DFT results

Ca4PdAl3 (space group Pmm2) by r²SCAN -> interband part of Im ε(ω) at a photon energy of 0.5 eV 46, interband part of Im ε(ω) at a photon energy of 0.75 eV 51, interband part of Im ε(ω) at a photon energy of 1 eV 30, interband part of Im ε(ω) at a photon energy of 1.25 eV 20, interband part of Im ε(ω) at a photon energy of 1.5 eV 18, interband part of Im ε(ω) at a photon energy of 2 eV 12
monoclinic Sr$_2$Ir$_2$Al (space group C2/c) by r²SCAN -> interband part of Im ε(ω) at a photon energy of 3 eV 12, interband part of Im ε(ω) at a photon energy of 5 eV 5.1